formula & space group & method & result \\
\hline
BaIr2Co intermetallic & R3m & DFT-r2SCAN & unit cell volume (hexagonal axes, Z = 3) 275.2 Å³; volume per atom 22.93 Å³ \\
calcium nickel germanide CaNi4Ge2 & P42/mnm & DFT-r2SCAN & unit cell volume 195.3 Å³; number of formula units Z 2; volume per atom 13.95 Å³ \\
NdNiGe & Pnma & DFT-r2SCAN & unit cell volume (Z = 4) 228.5 Å³ \\
nickel silicide Ni4Si & I4/m & DFT-r2SCAN & cell volume V 104.1 Å³; number of atoms in the cell 10; volume per atom 10.41 Å³ \\